Simulation summary

YBi(BO3)2 in R32 by r²SCAN -> conventional cell volume (hexagonal axes, 30 atoms) 375.9 Å³, volume per atom 12.53 Å³
Sc2Rh4GaAl in P4/mmm by vdW-DF3-opt1 -> cell volume 117.2 Å³, number of formula units Z 1, volume per atom 14.65 Å³
InGa2AlO6 in R3 by PBEsol -> unit-cell volume (hexagonal axes) 301.6 Å³, number of formula units Z 3
Sb2GaN2As in P3m1 by SCAN -> cell volume (Z = 1) 114.0 Å³
Co2RhPt in Cmcm by r²SCAN -> volume of the unit cell 207.0 Å³, number of formula units Z 4
Cs2Rb5K2Br9 in Amm2 by r2SCAN+rVV10 -> unit cell volume 1609 Å³, number of formula units Z 2, volume per atom 44.70 Å³
Sc2C2N4O in C2/c by r²SCAN -> unit cell volume (36 atoms) 367.4 Å³
ZnCuGaAl in Cmme by r²SCAN -> unit cell volume 229.8 Å³, number of atoms in the cell 16
Ca2Sn2AsP in P4mm by r²SCAN -> cell volume V 158.6 Å³, number of formula units Z 1
BaCa(CO3)2 in P-6c2 by r²SCAN -> unit cell volume 287.4 Å³, number of atoms in the cell 20
ZnNi2O4 in I4_1/amd by r²SCAN -> unit cell volume (28 atoms) 275.0 Å³
YRhBC in P4/nmm by PET-OMat-S (machine-learned potential) -> conventional cell volume 107.0 Å³, number of atoms in the cell 8
Cd4S2SeTe in I-4m2 by MACE-MPA-0 (machine-learned potential) -> conventional cell volume 377.0 Å³, number of formula units Z 2, volume per atom 23.56 Å³
SrBiO3 in R3 by PBEsol -> unit cell volume (hexagonal axes) 490.4 Å³, number of atoms in the cell 30
hexagonal MgB2 by CHGNet 0.3.0 (machine-learned potential) -> unit cell volume 28.83 Å³, number of formula units Z 1
HfCuPb in P6_3/mmc by PET-OMat-S (machine-learned potential) -> unit cell volume 117.0 Å³, number of formula units Z 2, volume per atom 19.50 Å³
C40 CrSi2 in P6_222 by LDA -> conventional cell volume 101.9 Å³, number of atoms in the cell 9
Ti8C7 in P-3m1 by r²SCAN -> unit cell volume (Z = 1) 161.8 Å³, volume per atom 10.79 Å³
Zn2Cl3Br in P3m1 by PET-MAD-S 1.6+D3(BJ) (machine-learned potential) -> unit cell volume (6 atoms) 131.3 Å³
B1 KH by vdW-DF3-opt2 -> cell volume V (8 atoms) 175.5 Å³
TiRuSi in I4mm by r2SCAN+D3(BJ)-ATM -> unit cell volume 82.06 Å³, number of formula units Z 2
CuInTe2 in I-42d by rev-vdW-DF2 -> unit cell volume 491.5 Å³, number of atoms in the cell 16
K2AlF5 in P4/mmm by SG4 -> cell volume (8 atoms) 132.3 Å³, volume per atom 16.53 Å³
In2AlGaAs3Sb in Pmm2 by PBEsol -> cell volume (8 atoms) 214.1 Å³